Simulation summary

## Ta-Nb-W-Mo compound TaNb2W2Mo4 [C2/m, No. 12]
r2SCAN results
density of states at the Fermi level: 0.47 per eV per atom

## Th-Ru compound ThRu [Cmcm, No. 63]
r2SCAN results
density of states at the Fermi level: 0.60 per eV per atom

## Ca-Mg-Sn compound Ca3MgSn [Cmcm, No. 63]
r2SCAN results
density of states at the Fermi level: 0.45 per eV per atom

## Rh-Pt-Zn-In compound RhPtZnIn [F-43m, No. 216]
r2SCAN results
density of states at the Fermi level: 0.57 per eV per atom

## Ba2CaPt2 [P4/mbm]
r2SCAN results
density of states at the Fermi level: 0.23 per eV per atom

## Ba-Zn-Ga compound Ba4ZnGa3 [Pmm2, No. 25]
r2SCAN results
density of states at the Fermi level: 0.77 per eV per atom

## V-W compound V3W [Cmcm, No. 63]
r2SCAN results
density of states at the Fermi level: 1.07 per eV per atom

## Y5Mg13Cu5 [Cmcm]
r2SCAN results
density of states at the Fermi level: 0.54 per eV per atom

## Ca-Np-Ir compound Ca2NpIr3 [R-3m, No. 166]
r2SCAN results
density of states at the Fermi level: 0.73 per eV per atom

## Ti-Fe-Ni compound Ti3FeNi2 [P4/mmm, No. 123]
r2SCAN results
density of states at the Fermi level: 0.80 per eV per atom

## Mn-Ir compound Mn3Ir [Cmcm, No. 63]
r2SCAN results
density of states at the Fermi level: 0.43 per eV per atom